r2SCAN gives Zn2SnSiAs4 in I-4 (at 600 K) a frequency below which heat is carried (50%) of 44 cm-1 and a frequency below which heat is carried (90%) of 95 cm-1.

r2SCAN predicts that HfZrMoRh in P4mm has a states at the Fermi level per eV per atom of its element (Hf 5d) of 0.47, a states at the Fermi level per eV per atom of its element (Zr 4d) of 0.51, a states at the Fermi level per eV per atom of its element (Mo 4d) of 1.28 and a states at the Fermi level per eV per atom of its element (Rh 4d) of 0.56.

r2SCAN predicts that RbLaSiSe4 in P2_1, No. 4 has a r2SCAN gap without the coupling of 2.63 eV.

r2SCAN predicts that Pd4Cu5Ag in P4/mmm, No. 123 has a unscreened plasma energy of free electrons of 5.84 eV, a least unscreened plasma energy over polarisations of 5.72 eV, a plasmonic quality −ε1/ε2 at 633 nm of 0.49, a sunlight absorbed by an opaque piece of 34 %, a daylight through a 10 nm film of 27 % and a width of hyperbolic range of 0.00 eV.

r2SCAN gives an Al_{Si} center (next to 4 Hf, 4 Nb and 1 Zr) in HfZrNb2Si2 in I4mm, No. 107 (site fraction 1/10) a lattice constant a of 3.824 Å, a lattice constant c of 14.79 Å, a mean distance from the doped site to its 9 nearest neighbours of 2.807 Å and a change in volume per atom of 0.579 %.

r2SCAN predicts that K2AuOH in P2_1/m, No. 11 has a field gradient Vzz (O) of 13.7 ×10²¹ V/m², a field gradient's asymmetry (O) of 0.04, a quadrupole coupling size (O) of 8.51 MHz, a highest NQR line (O) of 2.55 MHz, a field gradient Vzz (H) of 4.34 ×10²¹ V/m² and a field gradient's asymmetry (H) of 0.00.

rev-vdW-DF2 gives arsenic triselenide in P-3m1, No. 164 a lowest optical phonon at the zone centre (negative if imaginary) of 64.76 cm⁻¹.

r2SCAN+rVV10 gives the calcium nitride hydride (11-20) surface in R-3m, No. 166 (3.5 Å thick film) a calculated band gap of 1.56 eV.

r2SCAN and HSE06 predicts that Li6CuB4O10 in P-1, No. 2 has a static dielectric constant of 6.4.

r2SCAN+rVV10 gives Ba4Ga2Te2S5 in P4/mbm (at 600 K) a lattice thermal conductivity (a) of 0.93 W/(m K), a lattice thermal conductivity (b) of 0.93 W/(m K) and a lattice thermal conductivity (c) of 1.1 W/(m K).

r2SCAN predicts that Ni2AgGa in P4/mmm, No. 123 has a nearest neighbours (Ni–Ag) of 2.59 Å and a nearest neighbours (Ni–Ga) of 2.59 Å.

r2SCAN with HSE06 band edges gives a H_{i} center in HfAs8O18 in C2/c, No. 15 a transition level above valence band (+1/-1) of 2.90 eV and a transition level below conduction band (+1/-1) of 2.24 eV.